First-principles data

crystal & symmetry & system & functional & remark & result \\
\hline
Ce2Ir4GeSi3 & P-4m2 & - & DFT-r2SCAN & - & plasma frequency 3.10 eV; rms Fermi velocity 3.06 ×10⁵ m/s; resistivity times mean free path 18.7 ×10⁻¹⁶ Ω m²; lowest plasma frequency 0.98 eV; highest plasma frequency 3.73 eV; resistivity times mean free path along best axis 13.1 ×10⁻¹⁶ Ω m² \\
Cs2NaWF6 & Fm-3m & - & DFT-r2SCAN & - & lattice constant a 8.815 Å; density 5.688 g/cm³; mean distance to the nearest neighbour 2.305 Å \\
MnSc2S4 & C2/m & at 600 K & DFT-r2SCAN & - & frequency below which heat is carried (50%) 67 cm-1; frequency below which heat is carried (90%) 232 cm-1 \\
La3Mg5Ag2 & P4/mbm & - & DFT-r2SCAN & - & field gradient Vzz (Ag) -3.64 ×10²¹ V/m²; field gradient's asymmetry (Ag) 0.64 \\
SnGeSSe3 & P3m1 & ε_biax = +1.6% in the (0001) plane & BEEF-vdW & - & energy relative to the unstrained cell 4.662 meV/atom; mean in-plane stress, positive in tension 1.681 GPa \\
ordered Mg0.75Hg0.25S & P-43m & V_Hg defect, at the allowed chemical potentials that minimize its formation energy & r²SCAN with HSE06 band edges & further charges may be stable & formation energy with Fermi level in mid gap 2.39 eV \\
Zr27O49 & P3m1 & ε_biax = +1.6% in the (11-20) plane & DFT-PBEsol & - & volume 11.6 Å³ per atom \\
GdBiCu2O2Se2 & P4mm & - & DFT-r2SCAN & - & field gradient Vzz (O) -4.27 ×10²¹ V/m²; field gradient's asymmetry (O) 0.82; quadrupole coupling size (O) 2.65 MHz; highest NQR line (O) 0.721 MHz \\
CaScSn & P4/nmm & - & DFT-r2SCAN & - & plasma frequency 1.03 eV; rms Fermi velocity 2.87 ×10⁵ m/s; resistivity times mean free path 135 ×10⁻¹⁶ Ω m²; lowest plasma frequency 0.80 eV; highest plasma frequency 1.13 eV; resistivity times mean free path along best axis 115 ×10⁻¹⁶ Ω m² \\
Pd3Pb on top of Si (110) & - & - & r²SCAN with HSE06 band edges & this method failed its lab check & electron barrier 0.61 eV; hole barrier 0.51 eV \\
HfSn2S6 & - & sheet, +2.4% biaxial strain in its plane & SCAN & - & calculated band gap 1.39 eV \\
MgZn2N2 & P-3m1 & +2% equibiaxial strain in (0001), other strain components zero & DFT-HSE06 & - & calculated smallest direct gap 1.326 eV \\